Computed values

Task: estimate the r²SCAN result for CaZn2Ga6 [P4/mmm].
Answer: Zn quadrupolar coupling constant CQ (absolute value) 9.62 MHz and max. NQR freq. (Zn) 2.89 MHz

Q: What does r²SCAN give for BaSr2PbO5 [Immm]?
A: The Sr quadrupolar coupling constant CQ (absolute value) is 52.1 MHz, the max. NQR freq. (Sr) is 8.33 MHz, the EFG Vzz (Pb) is -5.41 ×10²¹ V/m² and the ηQ(Pb) is 0.58.

Task: estimate the r2SCAN+rVV10 result for C12H19NOZn [P-1].
Answer: Zn quadrupolar coupling constant CQ (absolute value) 37.2 MHz, max. NQR freq. (Zn) 11.0 MHz, EFG Vzz (O) 15.7 ×10²¹ V/m², ηQ(O) 0.44, O quadrupolar coupling constant CQ (absolute value) 9.74 MHz and max. NQR freq. (O) 2.82 MHz

Task: estimate the r²SCAN result for NaCa2C3H [P4/mbm].
Answer: Ca quadrupolar coupling constant CQ (absolute value) 1.82 MHz, max. NQR freq. (Ca) 0.373 MHz, EFG Vzz (H) 0.35 ×10²¹ V/m², ηQ(H) 0.00, H quadrupolar coupling constant CQ (absolute value) 0.024 MHz and max. NQR freq. (H) 0.018 MHz

Q: What does r2SCAN+rVV10 give for GdSbI6 [C2]?
A: The Sb quadrupolar coupling constant CQ (absolute value) is 16.7 MHz and the max. NQR freq. (Sb) is 4.89 MHz.

Q: What does r²SCAN give for CuNiFe2Cr8S16 [R3m]?
A: The Ni quadrupolar coupling constant CQ (absolute value) is 67.1 MHz and the max. NQR freq. (Ni) is 33.6 MHz.

Task: estimate the r2SCAN+rVV10 result for Ba3BiAs [P21/c].
Answer: As quadrupolar coupling constant CQ (absolute value) 37.8 MHz and max. NQR freq. (As) 20.3 MHz

Q: What does r²SCAN give for Sc2TiRh3 [P4/mmm]?
A: The Ti quadrupolar coupling constant CQ (absolute value) is 1.37 MHz and the max. NQR freq. (Ti) is 0.293 MHz.

Q: What does r2SCAN+U give for CuMg6CoO8 [P4/mmm]?
A: The Co quadrupolar coupling constant CQ (absolute value) is 106 MHz and the max. NQR freq. (Co) is 22.7 MHz.

Q: What does r2SCAN+rVV10 give for Tl5S2I [I4/mcm]?
A: The I quadrupolar coupling constant CQ (absolute value) is 128 MHz and the max. NQR freq. (I) is 38.5 MHz.

Task: estimate the r²SCAN result for Li6Ir2Ga [R-3m].
Answer: Ga quadrupolar coupling constant CQ (absolute value) 62.6 MHz and max. NQR freq. (Ga) 31.3 MHz

Task: estimate the r²SCAN result for scandium tantalate [C2/c].
Answer: Ta quadrupolar coupling constant CQ (absolute value) 2241 MHz and max. NQR freq. (Ta) 475 MHz

Task: estimate the r²SCAN result for Ti4NbN4 [I4/m].
Answer: Nb quadrupolar coupling constant CQ (absolute value) 54.3 MHz, max. NQR freq. (Nb) 9.06 MHz, EFG Vzz (N) -0.60 ×10²¹ V/m², ηQ(N) 0.25, N quadrupolar coupling constant CQ (absolute value) 0.294 MHz and max. NQR freq. (N) 0.239 MHz

Task: estimate the r²SCAN result for Ca2Pd5Zn2Bi [P4/mbm].
Answer: Zn quadrupolar coupling constant CQ (absolute value) 20.6 MHz, max. NQR freq. (Zn) 6.15 MHz, EFG Vzz (Bi) 21.9 ×10²¹ V/m², ηQ(Bi) 0.00, Bi quadrupolar coupling constant CQ (absolute value) 223 MHz and max. NQR freq. (Bi) 37.2 MHz

Q: What does r²SCAN give for BaMnCoAs2 [I-4m2]?
A: The Mn quadrupolar coupling constant CQ (absolute value) is 19.5 MHz, the max. NQR freq. (Mn) is 5.75 MHz, the EFG Vzz (Co) is -1.92 ×10²¹ V/m², the ηQ(Co) is 0.25, the Co quadrupolar coupling constant CQ (absolute value) is 19.5 MHz and the max. NQR freq. (Co) is 4.15 MHz.

Q: What does r²SCAN give for YNiRuB2 [I-4m2]?
A: The B quadrupolar coupling constant CQ (absolute value) is 0.951 MHz and the max. NQR freq. (B) is 0.515 MHz.